Calculated properties

Formula & Space group & Case & experimental value & Theory & Remark & Result \\
\hline
Mn$_{10}$NiN$_{8}$ & C2/m, no. 12 & - & - & r2SCAN meta-GGA & - & nearest neighbours (Mn–N) 1.97 Å; nearest neighbours (Ni–N) 2.05 Å \\
Ag$_{2}$LaO$_{4}$ & C2/c, no. 15 & - & - & r2SCAN meta-GGA & - & electron density of states mass 3.8 m_e; effective density of conduction states at 300 K 1.9e+20 per cm³; distance to the next conduction band of its spin 0.12 eV; hole mass 13 m_e; hole density of states mass 14 m_e; effective density of valence states at 300 K 1.4e+21 per cm³ \\
Al$_{4}$Rh$_{5}$Zr (110) surface & P4/mmm, no. 123 & 8.4 Å thin film & - & r2SCAN meta-GGA & - & work function 4.49 eV \\
TiTaSe4 & P2/m & - & - & r²SCAN+rVV10 & - & mean Bader charge (Ti) 1.66 e; mean Bader charge (Ta) 1.80 e; mean Bader charge (Se) -0.87 e \\
Mo$_{4}$VGe$_{3}$ (100) surface & I4/mcm, no. 140 & - & - & r2SCAN meta-GGA & on (100), with the saddle 0.48 eV below the gas & barrier to splitting gaseous NH3 in r2SCAN 0.00 eV \\
Ruddlesden-Popper SnBa$_{2}$O$_{4}$ & - & +2% [110] uniaxial strain & - & DFT (PBEsol) & - & electron effective mass 0.39 electron masses \\
Mn$_{2}$Rb$_{3}$F$_{7}$ & I4/mmm, no. 139 & - & - & r²SCAN + spin-orbit coupling & - & magnetic anisotropy constant 0.033 MJ/m³ \\
UNa$_{2}$F$_{8}$ & I4/mmm, no. 139 & V$_\text{Na}$, in the growth regime where the defect forms most readily & - & r²SCAN with HSE06 band edges & - & formation energy with Fermi level in mid gap 1.58 eV \\
IrScBi$_{2}$O$_{8}$ & Cmmm, no. 65 & - & - & r2SCAN meta-GGA & - & states at Fermi level with spin-orbit coupling 0.31 per eV per atom \\
Rh$_{2}$LaSbAs & P4/nmm, no. 129 & - & - & r2SCAN meta-GGA & - & resistivity times mean free path along worst axis 69.1 ×10⁻¹⁶ Ω m² \\
K2Ag4S3 & C2/m & Ag vacancy, site 4i at 0.49 0 0.62, in the growth that favours it most & - & r²SCAN with HSE06 band edges & - & formation energy with Fermi level in mid gap -0.04 eV \\
Sn$_{4}$La$_{5}$ & C2/m, no. 12 & - & - & r2SCAN meta-GGA & - & magnetic moment 0.04 μB per atom \\
GaIn$_{2}$Mg$_{6}$ & C2/m, no. 12 & - & - & r2SCAN meta-GGA & - & interband ε2 (3 eV) 4.7; interband ε2 (5 eV) 1.0 \\
Y$_{2}$SSe$_{2}$ & Immm, no. 71 & +1.5% biaxial strain parallel to (100) & - & HSE06 hybrid DFT & - & calculated smallest direct gap 2.410 eV \\
PbPdYb & P$\bar{6}$2m, no. 189 & - & - & r2SCAN meta-GGA & - & field gradient Vzz (Pb) -27.4 ×10²¹ V/m²; field gradient's asymmetry (Pb) 0.32 \\
CuPSe & Pnma, no. 62 & - & - & r²SCAN+rVV10 & - & elongation of the equilibrium shape 1.02; flatness of the equilibrium shape 1.142; share of the equilibrium shape on its main form of face 35 %; mean surface energy of the equilibrium shape 0.57 J/m²; formation energy of a 5 nm particle -0.089 eV per atom; sphericity of the equilibrium shape 0.92 \\
Sc2C & P-31m & - & - & r2SCAN meta-GGA & - & reflectance (450 nm) 34 %; reflectance (550 nm) 40 %; reflectance (633 nm) 50 %; reflectance (650 nm) 51 % \\
sulvanite-type TaCu$_{3}$Se$_{4}$ & - & - & - & r2SCAN meta-GGA & - & electron effective mass 1.10 electron masses \\
Si & - & (F$_\text{i}$–Au$_\text{Si}$) defect complex & - & r2SCAN meta-GGA & - & transition level above valence band (+2/+1) -0.03 eV; transition level above valence band (+1/0) 0.21 eV; transition level above valence band (0/-1) 0.67 eV \\
RbCo3O6 & C2/m & - & - & PET-OMat-S (machine-learned potential) & without LO-TO splitting & highest zone-center phonon 572 cm⁻¹ \\
Sc2Mn3Co & Cmcm & - & - & r2SCAN meta-GGA & - & field gradient Vzz (Sc) 1.17 ×10²¹ V/m²; field gradient's asymmetry (Sc) 0.65; quadrupole coupling size (Sc) 6.23 MHz; highest NQR line (Sc) 1.27 MHz; field gradient Vzz (Co) -2.88 ×10²¹ V/m²; field gradient's asymmetry (Co) 0.94 \\
WHfSi$_{2}$C$_{4}$ & P3m1, no. 156 & - & - & MS-PBEl & - & density of states within about 0.2 eV of the Fermi level 0.312 states/eV per atom \\
Zr$_{4}$N$_{2}$SbS & P$\bar{6}$m2, no. 187 & - & - & HISS & - & density of states within about 0.2 eV of the Fermi level 0.265 states/eV per atom \\
LaPtSn2 & P21/m & - & - & r2SCAN meta-GGA & - & shear modulus 34.4 GPa; Young's modulus 91.3 GPa; Poisson ratio 0.33; density 9.37 g/cm³; hydrostatic bulk modulus 85.2 GPa; universal anisotropy index 0.33 \\
Y$_{3}$LaS$_{6}$ (001) surface & P2$_{1}$/m, no. 11 & S termination above YS, from the bulk band edges & - & HSE06 hybrid DFT & - & surface ionization energy 5.54 eV \\
In$_{2}$FeTi$_{6}$ & Amm2, no. 38 & - & - & r2SCAN meta-GGA & - & volume 17.7 Å³ per atom \\
tephroite (Mn$_{2}$SiO$_{4}$) & - & - & ordered moment 4.33 μB (tephroite, single crystal, for Mn, 20 K, M2 site, antiferromagnetic component, in applied magnetic field, polarized neutron diffraction) & DFT (PBE) & - & spin moment of Mn 4.14 μB \\
CdAg$_{2}$SiSe$_{2}$S$_{2}$ & C2, no. 5 & V$_\text{Cd}$ & - & r²SCAN with HSE06 band edges & - & transition level above valence band (0/-2) 0.52 eV; transition level below conduction band (0/-2) 1.19 eV \\
PtBr2ClI & C2/m & - & - & HISS+SOC & doubtful: it includes the strain energy of another functional's geometry & energy of mixing from PtCl3I and PtBr3I in the C2/m structure 22.39 meV/atom \\
steedeite (Mn$_{2}$NaH$_{2}$Si$_{3}$BO$_{11}$) & - & - & - & r²SCAN+U shifted to the HSE06 gap & - & onset of direct absorption at 1 per μm 5.72 eV; calculated onset above band gap 1.18 eV; onset of direct absorption at 10 per μm 7.61 eV; direct absorption at 589 nm 0.00 per μm; efficiency of an ideal solar cell 0.5 μm thick by direct absorption 0.0 % \\
Tl2MgGeCl6 & R-3 & - & - & r²SCAN+rVV10 & - & volume 25.7 Å³ per atom \\
CaSb$_{2}$F$_{8}$ (20$\bar{1}$) surface & C2/m, no. 12 & F termination above F & - & r²SCAN+rVV10 & - & surface energy 0.38 J/m² \\